crystal & theory & remark & result \\
\hline
trigonal GeO$_2$ (10$\bar{1}$0) deposited on Zr$_3$GeO$_8$ (101) & r2SCAN+rVV10 with HSE06 band edges & - & valence offset (film less substrate) -0.60 eV; conduction offset (film less substrate) -0.88 eV \\
Y$_2$O$_3$ (110) deposited on SiC (110) (F$\bar{4}$3m) & r2SCAN+rVV10 with HSE06 band edges & - & valence offset (film less substrate) -2.16 eV; conduction offset (film less substrate) 1.30 eV \\
rhombohedral Al$_2$O$_3$ (01$\bar{1}$2) deposited on HgCdTe$_2$ (100) [zincblende (110)] & r2SCAN+rVV10 with HSE06 band edges & - & valence offset (film less substrate) -3.11 eV; conduction offset (film less substrate) 4.65 eV \\
F-43m CdS(110) on Fm-3m PbSe(100) & r2SCAN+rVV10 with HSE06 band edges & - & valence offset (film less substrate) -1.44 eV \\
SrS$_2$ (001) deposited on MnTe (10$\bar{1}$0) & r2SCAN+rVV10 with HSE06 band edges & - & valence offset (film less substrate) -1.16 eV; conduction offset (film less substrate) 0.15 eV \\
F-43m BP(110) on F-43m GaAs(110) & r2SCAN+rVV10 with HSE06 band edges & - & valence offset (film less substrate) -0.154 eV; conduction offset (film less substrate) 0.491 eV \\
PbF$_2$ (111) deposited on SrCuAs (0001) & r2SCAN+rVV10 with HSE06 band edges & - & valence offset (film less substrate) -4.41 eV \\
Si$_3$Ge (112) [diamond structure (110)] deposited on SiGe (110) & r2SCAN+rVV10 with HSE06 band edges & not checked against measurements & valence offset (film less substrate) -0.21 eV; conduction offset (film less substrate) -0.39 eV \\
CuBSe$_2$ (110) deposited on Bi$_2$Te$_2$Se (0001) & r2SCAN+rVV10 with HSE06 band edges & - & valence offset (film less substrate) -0.187 eV; conduction offset (film less substrate) 1.86 eV \\
R-3m NaScO2(10-11) on P63/mmc MoS2(0001), fit 2 & r2SCAN+rVV10 with HSE06 band edges & - & valence offset (film less substrate) -0.747 eV; conduction offset (film less substrate) 3.59 eV \\
Cu$_3$TaTe$_4$ (100) deposited on ScF$_3$ (110), fit 2 & r2SCAN+rVV10 with HSE06 band edges & - & valence offset (film less substrate) 6.51 eV; conduction offset (film less substrate) -0.647 eV \\
CaO (100) deposited on c-BN (110) & r2SCAN+rVV10 with HSE06 band edges & - & valence offset (film less substrate) 2.60 eV; conduction offset (film less substrate) 2.12 eV \\
R-3 MgPdF6(01-12) on R-3c LaAlO3(0001) & r2SCAN+rVV10 with HSE06 band edges & - & valence offset (film less substrate) -1.87 eV; conduction offset (film less substrate) -2.88 eV \\
CaF$_2$ (110) deposited on ZnPtF$_6$ (01$\bar{1}$2) & r2SCAN+rVV10 with HSE06 band edges & - & valence offset (film less substrate) 1.31 eV; conduction offset (film less substrate) 6.53 eV \\
ZnO (11$\bar{2}$0) deposited on BiGaO$_3$ (001) & r2SCAN+rVV10 with HSE06 band edges & - & valence offset (film less substrate) -0.404 eV; conduction offset (film less substrate) -0.823 eV \\
LiF (100) deposited on NaMgAs (001) & r2SCAN+rVV10 with HSE06 band edges & - & valence offset (film less substrate) -6.34 eV; conduction offset (film less substrate) 3.76 eV \\